Calculated properties

Compound & Space group & Theory & Total spin moment per formula unit [μB] \\
\hline
β-Mg₃As₂ & P3̄m1 & r2SCAN+rVV10 & 0.00 \\